Computed values

MACE-MPA-0 (machine-learned potential) predicts that La₂NCl (R-3m, No. 166) has a cell volume V (hexagonal axes) of 263.3 Å³ and a number of formula units Z of 3.